Computed values

Within r2SCAN+rVV10, Cs₃GaTe₄ (Imm2) is found to have a resistivity times mean free path along worst axis of 592 ×10⁻¹⁶ Ω m².
Within r²SCAN, Ni₅Pt (P4/mmm) is found to have a resistivity times mean free path along worst axis of 7.30 ×10⁻¹⁶ Ω m² and a spin polarisation of current of 27 %.
Within r²SCAN, Sc₂Ni₃P₄ (P4̄m2) is found to have a resistivity times mean free path along worst axis of 21.3 ×10⁻¹⁶ Ω m².
Within r²SCAN, YNiZn (P6̄2m) is found to have a resistivity times mean free path along worst axis of 19.3 ×10⁻¹⁶ Ω m².
Within r²SCAN, La₃Cu₃In (Cmcm) is found to have a resistivity times mean free path along worst axis of 26.3 ×10⁻¹⁶ Ω m².
BaZn₄ (I4/mmm) was studied in r²SCAN, where its resistivity times mean free path along worst axis equals 17.9 ×10⁻¹⁶ Ω m².
NiPdTe3 (Pm) was studied in r²SCAN, where its resistivity times mean free path along worst axis equals 35.7 ×10⁻¹⁶ Ω m².
La₄NSe₂S (P2/m) was studied in r2SCAN+rVV10, where its resistivity times mean free path along worst axis equals 35.9 ×10⁻¹⁶ Ω m².